DFT results

crystal & space group & functional & result \\
\hline
Ta3Zn & Pm-3n & WC & unit cell volume 134.0 Å³; number of formula units Z 2 \\
MnO$_{2}$Sr$_{2}$Te$_{2}$Zn & Cm & PBEsol & volume of the conventional unit cell (Z = 2) 365.3 Å³ \\
Au$_{2}$MgPd$_{3}$ & P-3m1 & PET-OMat-S (machine-learned potential) & conventional cell volume 98.67 Å³; number of atoms in the cell 6 \\
Pd$_{2}$SeTh$_{2}$ & I4/mmm & PBE & unit cell volume 469.6 Å³; number of formula units Z 4; volume per atom 23.48 Å³ \\
AgAu$_{2}$Ba$_{4}$CuO$_{8}$ & I4/mmm & GAM & cell volume (Z = 2) 616.6 Å³ \\
CeNaO$_{2}$ & I4$_{1}$/amd & PBE & unit cell volume (16 atoms) 253.8 Å³; volume per atom 15.86 Å³ \\
Ba$_{2}$CoO$_{6}$W & Fm-3m & r²SCAN+U & unit cell volume (40 atoms) 536.4 Å³ \\
Mo$_{5}$Sc & P4/mmm & HSE06 & unit cell volume 97.56 Å³; number of atoms in the cell 6; volume per atom 16.26 Å³ \\
orthorhombic lanthanum tantalate & - & PBEsol & cell volume (24 atoms) 323.7 Å³; volume per atom 13.49 Å³ \\
LaNiSi$_{2}$ & R3m & PBEsol & unit cell volume (hexagonal axes, Z = 3) 219.1 Å³; volume per atom 18.26 Å³ \\
As$_{2}$Ru$_{2}$Sr & I4/mmm & PBEsol & unit cell volume (Z = 2) 190.4 Å³ \\
CsRb2Ag3AsP & R3m & rSCAN & unit cell volume (hexagonal axes, 24 atoms) 723.0 Å³ \\
CuRh$_{2}$Ti$_{3}$ & Cmmm & HSE06 & unit cell volume (Z = 2) 173.8 Å³; volume per atom 14.48 Å³ \\
CHfNTi & P4/mmm & MS2 & unit-cell volume (Z = 1) 43.82 Å³ \\
vanadium antimonate & Pbcn & r²SCAN+rVV10 & volume of the unit cell (Z = 4) 314.4 Å³ \\
AuCuGe$_{2}$La$_{2}$Zn$_{4}$ & Amm2 & PBEsol & volume of the conventional unit cell (20 atoms) 378.1 Å³ \\
orthorhombic LaFeO3 & Pnma & r²SCAN+D4 & conventional cell volume 241.2 Å³; number of formula units Z 4 \\
Cs$_{2}$Mg$_{19}$Te$_{20}$ & P-4m2 & r²SCAN+rVV10 & cell volume 1400 Å³; number of formula units Z 1 \\
AsB$_{4}$P$_{3}$ & I-42m & PET-OMat-S (machine-learned potential) & unit-cell volume 196.3 Å³; number of atoms in the cell 16; volume per atom 12.27 Å³ \\
TaPt5 & C2/m & r2SCAN & cell volume V (Z = 2) 186.2 Å³; volume per atom 15.52 Å³ \\
GaPt$_{5}$ & P2/m & OFR2 & unit cell volume 89.43 Å³; number of atoms in the cell 6 \\
LaLu3S4 & Pm-3m & SevenNet-0 (machine-learned potential) & conventional cell volume (Z = 1) 167.9 Å³; volume per atom 20.98 Å³ \\
CoMn & Pm-3m & MEAM (force field) & cell volume V (2 atoms) 22.77 Å³ \\
manganese aluminum boride MAB phase & - & optPBE-vdW & cell volume (10 atoms) 91.07 Å³ \\
Ta4Ge3C & Pm & PET-OMAD-S (machine-learned potential) & unit-cell volume (Z = 1) 126.6 Å³; volume per atom 15.83 Å³ \\
Cu$_{4}$Hf$_{3}$O$_{8}$ & R-3m & r2SCAN & unit cell volume (hexagonal axes) 626.0 Å³; number of atoms in the cell 45 \\
YAu3Ga2 & C2/m & r2SCAN & unit-cell volume 454.1 Å³; number of formula units Z 4 \\
CO2 & P42/mnm & LDA & cell volume (Z = 2) 74.05 Å³ \\
AlF$_{6}$RbZn & Imma & r2SCAN & volume of the conventional unit cell 504.0 Å³; number of atoms in the cell 36 \\
CdPb$_{4}$S$_{3}$Se$_{2}$ & I4/mmm & r2SCAN & unit cell volume 539.3 Å³; number of formula units Z 2 \\
AlO$_{8}$Te$_{2}$V & P2$_{1}$/c & LAK & unit cell volume (Z = 4) 643.7 Å³ \\
AlSi2NbO8 & I-4m2 & r2SCAN & volume of the unit cell (Z = 2) 232.6 Å³ \\